Within hybrid DFT (HSE06), Si on Zr's site next to Sr on Zr's site in monoclinic ZrO2 (P21/c) (remark: a level of Si_Zr–Sr_Zr may be missing) is found to have a complex binding energy (Fermi energy at mid-gap, > 0 is attractive) of 0.88 eV.

C on O's site next to Sn on Hf's site in monoclinic HfO2 (P21/c) was studied in hybrid DFT (HSE06), where its complex binding energy (C_O^4+ + Sn_Hf^0 → (C_O–Sn_Hf)^4+, > 0 is attractive) equals 0.70 eV, its complex binding energy (C_O^2+ + Sn_Hf^0 → (C_O–Sn_Hf)^2+, > 0 is attractive) equals 1.32 eV and its complex binding energy (C_O^2- + Sn_Hf^0 → (C_O–Sn_Hf)^2-, > 0 is attractive) equals 0.96 eV.

An oxygen–hafnium divacancy (V_O–V_Hf) in hafnium zirconate (Pc, no. 7) (compositionally ordered alloy) was studied in hybrid DFT (HSE06) (remark: the host may rearrange around v_Hf–v_O(0); v_Hf can rearrange into a lower defect), where its complex binding energy (V_Hf^2- + V_O^2+ → (V_Hf–V_O)^0, > 0 is attractive) equals 2.14 eV.